PBEsol+DMFT run on Ca2Ni6SnC (R-3m), -2.4% biaxial strain in the (0001) plane finished: Sommerfeld coefficient = 13.86 mJ/(mol K²)
PBEsol+DMFT run on orthorhombic B1 Ni1 (Pnma, orthorhombic) finished: Sommerfeld coefficient = 2.076 mJ/(mol K²)
PBEsol+DMFT run on tetragonal Au1 Ti3 (P4/mmm, tetragonal) finished: Sommerfeld coefficient = 13.892 mJ/(mol K²)
r2SCAN run on monoclinic Rh1 Ru5 Ta4 (C2/m, monoclinic) finished: energy above the convex hull = 5 meV atom⁻¹, cohesive energy (E_coh) = 7.31 eV/atom, density of states at the Fermi level = 0.44 per eV per atom, unrenormalized Sommerfeld coefficient γ0 = 10.4 mJ/(mol K²), calculated density = 14.42 g/cm^3, formation energy per atom including spin-orbit coupling = -0.445 eV/atom
r2SCAN run on tetragonal Pt2 Ru1 Ta1 (I4/mmm, tetragonal) finished: energy above the convex hull = 79 meV atom⁻¹, cohesive energy (E_coh) = 6.98 eV/atom, density of states at the Fermi level = 0.44 per eV per atom, unrenormalized Sommerfeld coefficient γ0 = 4.20 mJ/(mol K²), calculated density = 18.33 g/cm^3, formation energy per atom including spin-orbit coupling = -0.575 eV/atom
r2SCAN run on BaAu2As2 (P21/m) finished: energy above the convex hull = 55 meV atom⁻¹, cohesive energy (E_coh) = 3.55 eV/atom, density of states at the Fermi level = 0.41 per eV per atom, unrenormalized Sommerfeld coefficient γ0 = 4.85 mJ/(mol K²), calculated density = 9.74 g/cm^3, formation energy per atom including spin-orbit coupling = -0.627 eV/atom
r2SCAN+rVV10 run on amorphous Si27.2Al11.7O39.8N21.4 (remark: a learned potential made the glass) finished: phonon entropy Sph (T = 300 K) = 1.48 k_B per atom, zero-point vibrational energy (ZPVE) = 103 meV atom⁻¹
r2SCAN run on Nd3Ni6Si2 (Im-3m) finished: energy above the convex hull = 33 meV atom⁻¹, density of states at the Fermi level = 0.38 per eV per atom, unrenormalized Sommerfeld coefficient γ0 = 9.9 mJ/(mol K²), calculated density = 7.95 g/cm^3
PBEsol+DMFT run on Ni4 Zn1, (110) film, about 12 Å thick ({210} on the underlying cubic axes) finished: Sommerfeld coefficient = 64.35 mJ/(mol K²)
r2SCAN, quasi-harmonic to first order, at constant pressure, with the electrons' part, if any run on Co2Si-type Pd2Sn finished: constant-pressure heat capacity Cp at room temperature computed with the r2SCAN functional = 75.6 J/(mol K)
r2SCAN+rVV10 run on tetragonal La2 N1 Sn1 Sr1 (P4/mmm, tetragonal) finished: energy above the convex hull = 24 meV atom⁻¹, cohesive energy (E_coh) = 4.85 eV/atom, density of states at the Fermi level = 0.44 per eV per atom, unrenormalized Sommerfeld coefficient γ0 = 5.25 mJ/(mol K²), calculated density = 6.18 g/cm^3, formation energy per atom including spin-orbit coupling = -1.120 eV/atom
PBEsol+DMFT run on (10-10)-oriented hexagonal In3 Pd1 Ru2 Sc3 surface (P-62m, hexagonal), 6.6 Å film finished: Sommerfeld coefficient = 15.345 mJ/(mol K²)
r2SCAN+rVV10 run on monoclinic As3 Cu1 Sn2 (Cc, monoclinic) finished: S_vib at 50 K = 31.8 J/(mol K), S_vib at 100 K = 84.6 J/(mol K), S_vib at 200 K = 166.8 J/(mol K), S_vib at 298 K = 222.0 J/(mol K), S_vib at 600 K = 324.0 J/(mol K), S_vib at 1000 K = 399.6 J/(mol K)
r2SCAN+U run on La2ZnMnO6 (P21/c) finished: Cv(50 K) = 34 J/(mol K), Cv(100 K) = 89 J/(mol K), Cv(200 K) = 164 J/(mol K), Cv(298 K) = 201 J/(mol K), Cv(600 K) = 235 J/(mol K), Cv(1000 K) = 244 J/(mol K)
r2SCAN run on orthorhombic In3 Ti7 Zn2 (Fmmm, orthorhombic) finished: energy above the convex hull = 54 meV atom⁻¹, cohesive energy (E_coh) = 3.78 eV/atom, density of states at the Fermi level = 0.54 per eV per atom, unrenormalized Sommerfeld coefficient γ0 = 15.4 mJ/(mol K²), calculated density = 6.29 g/cm^3
PBEsol+DMFT run on (100)-oriented tetragonal N1 V8 surface (P42/mnm, tetragonal), 4.3 Å film finished: Sommerfeld coefficient = 53.775 mJ/(mol K²)
r2SCAN run on tetragonal Au12 Cr1 Pd3 (P4/mmm, tetragonal) finished: energy above the convex hull = 10 meV atom⁻¹, cohesive energy (E_coh) = 3.64 eV/atom, density of states at the Fermi level = 0.36 per eV per atom, unrenormalized Sommerfeld coefficient γ0 = 13.8 mJ/(mol K²), calculated density = 16.8 g/cm^3, formation energy per atom including spin-orbit coupling = -0.092 eV/atom
PBEsol+DMFT run on L12 TiPd3 (Pm-3m, cubic) finished: Sommerfeld coefficient = 3.996 mJ/(mol K²)
r2SCAN+DMFT at 600 K with a fixed double counting run on tetragonal Cr4 Li1 Mg2 Sc1 Si4 (P4/nmm, tetragonal) finished: smaller of the magnetic-ion shares of the valence and conduction band edge states in DMFT, taken as 0 when no gap exists or a wide band sets it = 0.00 %, electronic heat capacity coefficient by DMFT = 58 mJ/(mol K²)
PBEsol+DMFT run on tetragonal Pt1 Ti1 Y1 (P4/nmm, tetragonal), on the lattice of YScPt finished: Sommerfeld coefficient = 9.048 mJ/(mol K²)
r2SCAN run on trigonal Ba1 Ga1 Ge1 H1 (P3m1, trigonal) finished: S_vib at 50 K = 16.4 J/(mol K), S_vib at 100 K = 47.2 J/(mol K), S_vib at 200 K = 91.2 J/(mol K), S_vib at 298 K = 120.8 J/(mol K), S_vib at 600 K = 179.2 J/(mol K), S_vib at 1000 K = 226.8 J/(mol K)
r2SCAN run on tetragonal Au1 Ba1 Ge3 (I4mm, tetragonal) finished: energy above the convex hull = 11 meV atom⁻¹, cohesive energy (E_coh) = 3.89 eV/atom, density of states at the Fermi level = 0.23 per eV per atom, unrenormalized Sommerfeld coefficient γ0 = 2.70 mJ/(mol K²), calculated density = 8.06 g/cm^3, formation energy per atom including spin-orbit coupling = -0.488 eV/atom
r2SCAN run on Ba5Mg4Si4 (I4/m) finished: energy above the convex hull = 85 meV atom⁻¹, cohesive energy (E_coh) = 3.10 eV/atom, density of states at the Fermi level = 0.41 per eV per atom, unrenormalized Sommerfeld coefficient γ0 = 12.6 mJ/(mol K²), calculated density = 3.79 g/cm^3
r2SCAN run on amorphous Co75B20Cr5 (remark: a learned potential made the glass) finished: phonon entropy Sph (T = 300 K) = 3.01 k_B per atom, zero-point vibrational energy (ZPVE) = 49.2 meV atom⁻¹
r2SCAN run on SrPtGaGe2 (I-4m2) finished: energy above the convex hull = 99 meV atom⁻¹, cohesive energy (E_coh) = 4.21 eV/atom, density of states at the Fermi level = 0.24 per eV per atom, unrenormalized Sommerfeld coefficient γ0 = 2.85 mJ/(mol K²), calculated density = 8.19 g/cm^3, formation energy per atom including spin-orbit coupling = -0.575 eV/atom
r2SCAN+rVV10 run on tetragonal Bi2 Sc3 (P4/m, tetragonal) finished: energy above the convex hull = 43 meV atom⁻¹, cohesive energy (E_coh) = 4.26 eV/atom, density of states at the Fermi level = 0.72 per eV per atom, unrenormalized Sommerfeld coefficient γ0 = 8.50 mJ/(mol K²), calculated density = 7.13 g/cm^3, formation energy per atom including spin-orbit coupling = -0.689 eV/atom
r2SCAN+rVV10 run on tetragonal ordered MgTe0.5S0.5 (I-42d, tetragonal) finished: Cv(50 K) = 13.2 J/(mol K), Cv(100 K) = 26.8 J/(mol K), Cv(200 K) = 40.8 J/(mol K), Cv(298 K) = 45.4 J/(mol K), Cv(600 K) = 48.6 J/(mol K), Cv(1000 K) = 49.4 J/(mol K)
r2SCAN run on rhombohedral Ca1 Eu1 O8 U2 (R-3m, rhombohedral) finished: energy above the convex hull = 8 meV atom⁻¹, cohesive energy (E_coh) = 6.67 eV/atom, density of states at the Fermi level = 0.57 per eV per atom, unrenormalized Sommerfeld coefficient γ0 = 16.1 mJ/(mol K²), calculated density = 8.48 g/cm^3, formation energy per atom including spin-orbit coupling = -3.551 eV/atom
r2SCAN+rVV10 run on monoclinic Ge1 Na3 Te3 (P21/c, monoclinic) finished: Cv(50 K) = 88.9 J/(mol K), Cv(100 K) = 137.2 J/(mol K), Cv(200 K) = 163.1 J/(mol K), Cv(298 K) = 169.4 J/(mol K), Cv(600 K) = 172.9 J/(mol K), Cv(1000 K) = 174.3 J/(mol K)
r2SCAN run on monoclinic Mo2 Ni3 Pt4 (C2/m, monoclinic) finished: energy above the convex hull = 14 meV atom⁻¹, cohesive energy (E_coh) = 5.57 eV/atom, density of states at the Fermi level = 0.57 per eV per atom, unrenormalized Sommerfeld coefficient γ0 = 12.15 mJ/(mol K²), calculated density = 15.51 g/cm^3, formation energy per atom including spin-orbit coupling = -0.239 eV/atom
r2SCAN run on Sc2MgPt2 (P4/mbm) finished: energy above the convex hull = 19 meV atom⁻¹, cohesive energy (E_coh) = 5.31 eV/atom, density of states at the Fermi level = 0.78 per eV per atom, unrenormalized Sommerfeld coefficient γ0 = 9.20 mJ/(mol K²), calculated density = 8.80 g/cm^3, formation energy per atom including spin-orbit coupling = -1.061 eV/atom
r2SCAN run on V2IrAl (F-43m) finished: energy above the convex hull = 22 meV atom⁻¹, cohesive energy (E_coh) = 5.65 eV/atom, density of states at the Fermi level = 0.54 per eV per atom, unrenormalized Sommerfeld coefficient γ0 = 5.12 mJ/(mol K²), calculated density = 9.66 g/cm^3, formation energy per atom including spin-orbit coupling = -0.636 eV/atom